Compound, Symmetry, Functional, Result
LiP2, P21/c, r²SCAN, electron mass (at 4° from c) 0.44 m_e; electron mass (along b) 0.61 m_e; electron mass (at 4° from the normal to the bc plane) 0.81 m_e
CaO₂Br, #12, r²SCAN, electron mass (normal to the ab plane) 1.3 m_e; electron mass (along a) 17 m_e; electron mass (along b) 21 m_e
Ca₂PO₃N, #62, r²SCAN, electron mass (along a) 0.62 m_e; electron mass (along c) 0.63 m_e; electron mass (along b) 0.68 m_e
SrZnBiH, P3m1, r²SCAN, electron mass (in the ab plane) 0.053 m_e; electron mass (along c) 0.42 m_e
CrCaBa₂N₄, #59, r²SCAN, electron mass (along a) 0.54 m_e; electron mass (along b) 1.1 m_e; electron mass (along c) 3.8 m_e
MnZnSr₂O₂S₂, #156, r²SCAN, electron mass (in the ab plane) 0.24 m_e; electron mass (along c) 0.83 m_e
Cd₂Na₃SbO₆, #12, r²SCAN, electron mass (at 2° from the normal to the ab plane) 0.37 m_e; electron mass (across that direction) 0.30 m_e
TlRbSO₄, #63, r²SCAN, electron mass (along c) 0.34 m_e; electron mass (along a) 0.79 m_e; electron mass (along b) 1.2 m_e